DFT results

LuCuSn (space group P6_3mc) | r2SCAN + spin-orbit coupling (remark: The undoped crystal's own electrons and holes change the coefficient by 10 μV/K or more up to 10²¹ per cm³ at 300 K, up to 10²¹ at 600 K and up to 10²¹ at 900 K, and the second set's often at heavier doping and lower temperature too. Those values, of which some even have their sign reversed, hang on the overlap, and on giving electrons and holes the same relaxation time. r2SCAN can close a real gap. HSE06 gives these bands no gap) | 300 K intrinsic carrier concentration 6.2e+20 per cm³ | 600 K intrinsic carrier concentration 6.4e+20 per cm³ | 900 K intrinsic carrier concentration 6.9e+20 per cm³
AuSb2F12 (space group P-1) | DFT-HSE06 | calculated minimum vertical gap between the valence and conduction bands 3.23 eV | calculated energy gap including spin-orbit interaction 3.06 eV
BaAu2Si (space group I-42d) | DFT-r2SCAN | Bader volume averaged over Ba sites 30.8 Å³ | Bader volume averaged over Au sites 32.5 Å³ | Bader volume averaged over Si sites 20.8 Å³
Cs2NaScH6(110) surface (space group Fm-3m), thickness t = 6.3 Å | N12-SX | surface electron affinity 1.12 eV
Zr4InGe (space group P4/mcc) | DFT-r2SCAN | CIELAB lightness L* 76 | CIELAB a* -1 | yellowness (b*) 5 | C* (CIELAB color) 5
strontium dioxide (space group C2/c) | DFT-r2SCAN | high-frequency relative permittivity 3.09 | phonon contribution to the static permittivity 5.27 | index of refraction (n) 1.76 | Δn 0.149 | sub-bandgap reflectance 0.075 | αe 4.40 Å³ per formula unit
crystalline MoNb on amorphous HfO2 with 2 O/nm² between them | r2SCAN with HSE06 band edges (remark: a learned potential made the glass; doubtful) | p-type Schottky barrier height 3.902 eV
Na2YWO4(PO4) (space group Ibca) | DFT-r2SCAN | n(O 2p) per atom summed over filled states 4.9 | occupied O 2p band centre relative to the VBM -1.87 eV
Li3VSe4 (space group I-42m) | DFT-r2SCAN | cell volume per atom 23.9 Å3/atom
AgAsSe2 (space group R-3m) | HSE06 + spin-orbit coupling | intrinsic a-axis thermopower at 300 K -139 uV/K | intrinsic a-axis thermopower at 600 K -70 uV/K | intrinsic a-axis thermopower at 900 K -49 uV/K | thermopower S (undoped, c direction, 300 K) 72 uV/K | thermopower S (undoped, c direction, 600 K) -7 uV/K | thermopower S (undoped, c direction, 900 K) -27 uV/K
BaMgTl3 (space group I-4m2) | MACE-MPA-0 (machine-learned potential) | cell volume per atom 33.0 Å3/atom
RaAg2SnS4 (space group I222) | r2SCAN+rVV10 | cell volume per atom 25.7 Å3/atom
Sn6As2TeS3 (space group C2/m) | r2SCAN+rVV10 | CIELAB lightness L* 80 | CIELAB a* 1 | yellowness (b*) 1 | C* (CIELAB color) 1
Zr2N2O (space group I4/mmm) | M06-2X | calculated Eg (direct) 5.780 eV
ZnGa2GeN4 (space group I-42m) | DFT-r2SCAN | high-frequency relative permittivity 5.57 | phonon contribution to the static permittivity 4.44 | index of refraction (n) 2.36 | Δn 0.006 | sub-bandgap reflectance 0.164 | αe 13.1 Å³ per formula unit
Nb3VO8 (space group Cm) | r2SCAN+U | EFG tensor eigenvalue Vzz for V -1.38 ×10²¹ V/m² | (Vxx − Vyy)/Vzz at the V site 0.35 | V NQCC (absolute value) 1.73 MHz | highest nuclear quadrupole resonance frequency of vanadium 0.367 MHz
Ca2CuZn2P3 (space group P63/mmc), holes | r2SCAN + spin-orbit coupling (remark: The undoped crystal's own electrons and holes change the coefficient by 10 μV/K or more up to 10¹⁹ per cm³ at 600 K and up to 10¹⁹ at 900 K, and the second set's often at heavier doping and lower temperature too. Those values hang on the gap, and on giving electrons and holes the same relaxation time. r2SCAN usually makes a gap too narrow. HSE06 gives these bands a gap of 0.88 eV) | thermopower S with 1e+18 carriers/cm³ at 600 K 190 uV/K | thermopower S with 1e+19 carriers/cm³ at 600 K 334 uV/K | thermopower S with 1e+20 carriers/cm³ at 600 K 164 uV/K
BaLi4As2 (space group R-3m) | DFT-r2SCAN | hole eff. mass (directional harmonic avg.) 0.435 mₑ
C16H15N3O4 (space group P-1) | r2SCAN+rVV10 | effective mass of electrons at an angle of 19° to [1−10] 7.4 mₑ | effective mass of electrons at an angle of 13° to [110] 12 mₑ | electron mass 7° off the ab-plane normal 30 mₑ
URh3B (space group Pm-3m) | DFT-r2SCAN | maximum magnetic moment on an individual atom 2.08 Bohr magnetons | magnetization 0.33 T | spin polarization ratio at the Fermi energy (absolute value) 94 % | energy of the lowest non-ferromagnetic order relative to the ferromagnetic state 59 meV per magnetic atom
Ti3TeSe6 (space group P-3m1) | r2SCAN+rVV10 | cell volume per atom 23.6 Å3/atom
MgAl2Si2 (space group P-3m1) | DFT-PBEsol | D(E) averaged from about 0.2 eV below to about 0.2 eV above EF 0.190 states/eV per atom
ZnScGaO4 (space group R3m), holes | r2SCAN + spin-orbit coupling | thermopower S with 1e+18 carriers/cm³ at 900 K 791 uV/K | thermopower S with 1e+19 carriers/cm³ at 900 K 593 uV/K | thermopower S with 1e+20 carriers/cm³ at 900 K 395 uV/K | thermopower S with 1e+21 carriers/cm³ at 900 K 201 uV/K
La5Si2P2 (space group Cmce), neutral La vacancy, site 4a at 0 0 0, La-rich | r2SCAN+rVV10 | defect formation enthalpy ΔHf 1.61 eV